## film of trigonal Sc₂C(0001) on orthorhombic RuGa₂(111)
r2SCAN+rVV10 with HSE06 band edges results
remark: this method failed a lab check: a barrier's change between two metals on one substrate
φBn: 0.83 eV
φBp: -0.24 eV

## AgCuCdSiTe₄ [I4̄], In-on-Cd substitution (In(Cd))
r2SCAN+rVV10 with HSE06 band edges results
(+1/0) level relative to the valence band maximum: 1.00 eV
(+1/0) level's depth below the conduction band minimum: 0.16 eV
(0/-1) level relative to the valence band maximum: 1.11 eV
(0/-1) level's depth below the conduction band minimum: 0.06 eV

## BaHgS₂ [Pmc2₁]
SCAN results
calculated direct band gap: 1.47 eV

## double perovskite Ba₂EuNbO₆ [Fm3̄m]
r²SCAN results
hole effective density of states (Nv) at room temperature: 1.2e+20 cm^-3
separation of the two highest valence bands in the VBM spin channel: 0.00 eV
absolute energy difference between the majority- and minority-spin VBMs: 0.79 eV